DFT results

Crystal & Space group & Method & Result \\
\hline
Cl1 Eu2 H3 & P-3m1 & PET-OMat-S (machine-learned potential) & unit cell volume (Z = 1) 95.95 Å³; volume per atom 15.99 Å³ \\
ScNbO4 & Pnc2 & Hartree-Fock & unit cell volume (Z = 2) 141.4 Å³; volume per atom 11.78 Å³ \\
YTaO$_{4}$ (yttrium orthotantalate) & P-4m2 & AM05 & unit cell volume (Z = 1) 67.64 Å³ \\
Hf1 O6 Sr2 Ti1 & Pmm2 & PBEsol & unit cell volume 129.6 Å³; number of formula units Z 1; volume per atom 12.96 Å³ \\
MgAl$_{2}$S$_{4}$ (magnesium thioaluminate) & Pna2$_{1}$ & r2SCAN & unit cell volume 626.9 Å³; number of formula units Z 4 \\
As2 Pd3 Se2 & C2/m & MACE-MPA-0 (machine-learned potential) & unit cell volume 551.0 Å³; number of formula units Z 4; volume per atom 19.68 Å³ \\
orthorhombic CsPbBr3 & Pnma & MACE-MPA-0 (machine-learned potential) & unit cell volume (Z = 4) 816.3 Å³ \\
Ti6SiC2N2 & C2/m & PET-MAD-S 1.6 (machine-learned potential) & unit cell volume (Z = 2) 259.2 Å³; volume per atom 11.78 Å³ \\
Bi2 Ge1 Se4 & R-3m & rVV10 & unit cell volume (hexagonal axes) 589.9 Å³; number of formula units Z 3 \\
K1 O2 Sb1 & C2/c & PBEsol & unit cell volume 297.4 Å³; number of formula units Z 4 \\
Br1 Te1 Y1 & Pnma & r2SCAN+rVV10 & unit cell volume 375.5 Å³; number of atoms in the cell 12 \\
Ce1 Sn3 & Pm-3m & vdW-DF2 & unit cell volume (Z = 1) 121.3 Å³ \\
Cs2TlVSe4 & I-42m & MACE-MPA-0 (machine-learned potential) & unit cell volume (Z = 2) 591.6 Å³ \\
MgCd3Te4 & R3m & r2SCAN+D3(BJ) & unit cell volume (hexagonal axes) 822.1 Å³; number of formula units Z 3 \\
Cu1 F4 Tl1 & R-3m & PBEsol & unit cell volume (hexagonal axes, Z = 3) 232.3 Å³ \\
ThRhSb & F-43m & r2SCAN & unit cell volume 301.6 Å³; number of formula units Z 4; volume per atom 25.13 Å³ \\
tetragonal lanthanum carbide & - & PET-OMat-S (machine-learned potential) & unit cell volume (6 atoms) 102.6 Å³ \\
Bi1 Cu5 Y2 & Amm2 & r2SCAN & unit cell volume (Z = 2) 309.0 Å³ \\
C3 Mn4 O1 & R-3m & r2SCAN & unit cell volume (hexagonal axes, 24 atoms) 219.3 Å³ \\
Ca1 Cd2 Hf1 Sn4 & P4/mmm & rev-vdW-DF2 & unit cell volume 200.3 Å³; number of formula units Z 1; volume per atom 25.04 Å³ \\
Mg2PbHg4Se7 & R3m & HSE06 & unit cell volume (hexagonal axes) 1254 Å³; number of formula units Z 3 \\
La4 O9 Y2 & P-3m1 & HSE06 & unit cell volume (15 atoms) 230.8 Å³ \\
Ge3 Hf3 Si5 W1 & P2 & PBE & unit cell volume 193.6 Å³; number of formula units Z 1; volume per atom 16.13 Å³ \\
Cu1 P1 & Pbca & r2SCAN & unit cell volume 229.4 Å³; number of formula units Z 8 \\